monoclinic RbCeS2Cl (#11)
functional: r2SCAN+rVV10
me* (DOS): 31 mₑ
Nc at 300 K: 4.3e+21 cm⁻³
energy offset of the second conduction band from the first: 0.00 eV
effective mass of holes: 3.0 mₑ
hole DOS effective mass: 4.1 mₑ
NV (300 K): 2.1e+20 cm⁻³

Rb2TaSCl5 (I4mm)
functional: r2SCAN+rVV10
me* (DOS): 4.0 mₑ
Nc at 300 K: 2e+20 cm⁻³
energy offset of the second conduction band from the first: 0.53 eV
effective mass of holes: 1.9 mₑ
hole DOS effective mass: 4.2 mₑ
NV (300 K): 2.1e+20 cm⁻³

orthorhombic Ra2UO4 (#55)
functional: r2SCAN+U
me* (DOS): 0.53 mₑ
Nc at 300 K: 9.8e+18 cm⁻³
energy offset of the next same-spin conduction band: 0.36 eV
effective mass of holes: 7.4 mₑ
hole DOS effective mass: 9.0 mₑ
NV (300 K): 6.8e+20 cm⁻³

monoclinic AgRuO4F (#12)
functional: r²SCAN
me* (DOS): 3.8 mₑ
Nc at 300 K: 1.9e+20 cm⁻³
energy offset of the second conduction band from the first: 0.01 eV
effective mass of holes: 1.5 mₑ
hole DOS effective mass: 6.9 mₑ
NV (300 K): 4.6e+20 cm⁻³

CdI2-type CoO2
functional: r2SCAN+U+rVV10
me* (DOS): 9.1 mₑ
Nc at 300 K: 6.9e+20 cm⁻³
energy offset of the next same-spin conduction band: 0.84 eV
effective mass of holes: 1.6 mₑ
hole DOS effective mass: 3.8 mₑ
NV (300 K): 1.9e+20 cm⁻³

orthorhombic RbKMgH4 (#63)
functional: r²SCAN
me* (DOS): 0.98 mₑ
Nc at 300 K: 2.4e+19 cm⁻³
energy offset of the second conduction band from the first: 0.00 eV
effective mass of holes: 1.9 mₑ
hole DOS effective mass: 6.4 mₑ
NV (300 K): 4.1e+20 cm⁻³

orthorhombic Rb2NiCrSe4 (#70)
functional: r2SCAN+rVV10
me* (DOS): 13 mₑ
Nc at 300 K: 1.1e+21 cm⁻³
energy offset of the next same-spin conduction band: 0.00 eV
effective mass of holes: 4.2 mₑ
hole DOS effective mass: 5.9 mₑ
NV (300 K): 3.6e+20 cm⁻³

C30H32N2 (P-1)
functional: r2SCAN+rVV10
me* (DOS): 4.8 mₑ
Nc at 300 K: 2.6e+20 cm⁻³
energy offset of the second conduction band from the first: 0.01 eV
effective mass of holes: 9.7 mₑ
hole DOS effective mass: 6.6 mₑ
NV (300 K): 4.3e+20 cm⁻³

trigonal Cs2RhAgH6 (#164)
functional: r²SCAN
me* (DOS): 4.6 mₑ
Nc at 300 K: 2.5e+20 cm⁻³
energy offset of the second conduction band from the first: 0.00 eV
effective mass of holes: 2.4 mₑ
hole DOS effective mass: 5.0 mₑ
NV (300 K): 2.8e+20 cm⁻³

triclinic LaBi3Ni4O12 (#1)
functional: r2SCAN+U
me* (DOS): 7.0 mₑ
Nc at 300 K: 4.6e+20 cm⁻³
energy offset of the next same-spin conduction band: 0.06 eV
energy distance to the bottom of the conduction band of opposite spin: 0.01 eV
effective mass of holes: 7.7 mₑ
hole DOS effective mass: 8.0 mₑ

CsSeO3F (P21/c)
functional: r²SCAN
me* (DOS): 0.72 mₑ
Nc at 300 K: 1.5e+19 cm⁻³
energy offset of the second conduction band from the first: 0.66 eV
effective mass of holes: 49 mₑ
hole DOS effective mass: 27 mₑ
NV (300 K): 3.5e+21 cm⁻³

monoclinic Bi2FeGaO6 (#8)
functional: r2SCAN+U
me* (DOS): 0.42 mₑ
Nc at 300 K: 6.7e+18 cm⁻³
energy offset of the next same-spin conduction band: 0.35 eV
effective mass of holes: 1.3 mₑ
hole DOS effective mass: 1.7 mₑ
NV (300 K): 5.8e+19 cm⁻³

monoclinic C6H2BrF3 (#7)
functional: r2SCAN+rVV10
me* (DOS): 8.7 mₑ
Nc at 300 K: 6.4e+20 cm⁻³
energy offset of the second conduction band from the first: 0.00 eV
effective mass of holes: 5.7 mₑ
hole DOS effective mass: 7.7 mₑ
NV (300 K): 5.3e+20 cm⁻³

monoclinic KTl2OsCl8 (#10)
functional: r2SCAN+rVV10
me* (DOS): 4.5 mₑ
Nc at 300 K: 2.4e+20 cm⁻³
energy offset of the next same-spin conduction band: 0.06 eV
effective mass of holes: 1.2 mₑ
hole DOS effective mass: 2.1 mₑ
NV (300 K): 7.6e+19 cm⁻³

monoclinic NaLuAs2O7 (#5)
functional: r²SCAN
me* (DOS): 0.48 mₑ
Nc at 300 K: 8.3e+18 cm⁻³
energy offset of the second conduction band from the first: 2.56 eV
effective mass of holes: 5.5 mₑ
hole DOS effective mass: 7.2 mₑ
NV (300 K): 4.8e+20 cm⁻³

rhombohedral ordered K0.5Na0.5Br (#166)
functional: r2SCAN+rVV10
me* (DOS): 0.36 mₑ
Nc at 300 K: 5.3e+18 cm⁻³
energy offset of the second conduction band from the first: 1.84 eV
effective mass of holes: 3.1 mₑ
hole DOS effective mass: 5.2 mₑ
NV (300 K): 3e+20 cm⁻³

triclinic C15H12N4O4 (#2)
functional: r2SCAN+rVV10
me* (DOS): 7.2 mₑ
Nc at 300 K: 4.8e+20 cm⁻³
energy offset of the second conduction band from the first: 0.03 eV
effective mass of holes: 28 mₑ
hole DOS effective mass: 12 mₑ
NV (300 K): 1e+21 cm⁻³

triclinic C11H14ClN3O3S (#2)
functional: r2SCAN+rVV10
me* (DOS): 10 mₑ
Nc at 300 K: 8.1e+20 cm⁻³
energy offset of the second conduction band from the first: 0.01 eV
effective mass of holes: 15 mₑ
hole DOS effective mass: 9.2 mₑ
NV (300 K): 6.9e+20 cm⁻³

trigonal NaMgCrF6 (#163)
functional: r2SCAN+U
me* (DOS): 26 mₑ
Nc at 300 K: 3.3e+21 cm⁻³
energy offset of the next same-spin conduction band: 0.00 eV
energy distance to the bottom of the conduction band of opposite spin: 0.81 eV
effective mass of holes: 35 mₑ
hole DOS effective mass: 26 mₑ

rhombohedral CrMo2Se2S4 (#160)
functional: r2SCAN+rVV10
me* (DOS): 3.7 mₑ
Nc at 300 K: 1.8e+20 cm⁻³
energy offset of the next same-spin conduction band: 0.00 eV
effective mass of holes: 0.95 mₑ
hole DOS effective mass: 0.88 mₑ
NV (300 K): 2.1e+19 cm⁻³

trigonal EuIr2P2 (#154)
functional: r²SCAN
me* (DOS): 4.0 mₑ
Nc at 300 K: 2e+20 cm⁻³
energy offset of the next same-spin conduction band: 0.03 eV
effective mass of holes: 18 mₑ
hole DOS effective mass: 15 mₑ
NV (300 K): 1.5e+21 cm⁻³

K3CeAc2O6 (C2/m)
functional: r2SCAN+U
me* (DOS): 0.38 mₑ
Nc at 300 K: 5.9e+18 cm⁻³
energy offset of the next same-spin conduction band: 0.70 eV
energy distance to the bottom of the conduction band of opposite spin: 0.02 eV
hole DOS effective mass: 19 mₑ
NV (300 K): 2e+21 cm⁻³

rhombohedral FrIF2 (#166)
functional: r²SCAN
me* (DOS): 0.85 mₑ
Nc at 300 K: 2e+19 cm⁻³
energy offset of the second conduction band from the first: 2.79 eV
effective mass of holes: 5.2 mₑ
hole DOS effective mass: 8.7 mₑ
NV (300 K): 6.4e+20 cm⁻³

monoclinic Ba2Fe2Ti4O13 (#12)
functional: r2SCAN+U
me* (DOS): 14 mₑ
Nc at 300 K: 1.3e+21 cm⁻³
energy offset of the next same-spin conduction band: 0.00 eV
effective mass of holes: 5.1 mₑ
hole DOS effective mass: 8.7 mₑ
NV (300 K): 6.4e+20 cm⁻³